r²SCAN+rVV10 predicts that Sn3SbTe2 (I4mm) has a mean Bader charge (Sn) of 0.57 e, a mean Bader charge (Sb) of -0.41 e and a mean Bader charge (Te) of -0.64 e.

r²SCAN + SOC gives hole carriers in MgHg2CdSe4 (I-42m) (remark: The undoped crystal's own electrons and holes change the coefficient by 10 μV/K or more up to 10¹⁸ per cm³ at 600 K and up to 10¹⁹ at 900 K, and the second set's often at heavier doping and lower temperature too. Those values, of which some even have their sign reversed, hang on the gap, and on giving electrons and holes the same relaxation time. r2SCAN usually makes a gap too narrow. HSE06 gives these bands a gap of 1.03 eV) a highest power factor over relaxation time (with a coefficient of at least 100 microvolt per K, 300 K) of 7.3 ×10¹⁰ W/(m K² s).

r²SCAN+rVV10 predicts that C8H10KNO6S (P-1) has an energy above hull of 157 meV/atom, a cohesive energy of 4.75 eV/atom and a density of 1.77 g/cm³.

mTASK predicts that Rb2TeSeS4 (P1) (+2.4% uniaxial strain along [001]) has a calculated smallest direct gap of 2.062 eV.